With PBEsol + spin-orbit coupling, we obtain for Pd$_2$Sn (space group Pnma) a ħω_p,a of 4.6 eV, a Drude plasma frequency along b of 5.1 eV and a Drude plasma energy ħω_p in the c direction of 4.3 eV. With r2SCAN, we obtain for Sr$_2$Pd$_3$CuGe$_4$ (space group P-4m2) a ħω_p,a of 5.0 eV and a Drude plasma energy ħω_p in the c direction of 4.7 eV. Calculations on Ta$_4$Nb$_4$Ru (space group I4/mmm) with r2SCAN yield a plasma energy ħω_p of 5.6 eV, an RMS Fermi speed of 0.46 ×10⁶ m/s, a N(E$_F$) for both spins of 1.00 per eV per atom, an EPC constant λ of 0.79, a transport electron-phonon coupling constant of 0.71 and a phonon energy ħω where cumulative λ$_{tr}$(ω) reaches λ$_{tr}$/2 of 18 meV. Calculations on Fe$_5$B$_2$ (space group Cmmm) with PBEsol yield a majority-spin plasma energy of 3.1 eV, a N(E$_F$) for majority spin of 0.26 per eV per atom, an electron-phonon coupling strength in the majority-spin channel of 0.23, a spin-resolved λ$_{tr}$ for the majority channel of 0.23, a plasma frequency of the minority-spin carriers of 2.5 eV and a minority-spin density of states at the Fermi level of 0.31 per eV per atom.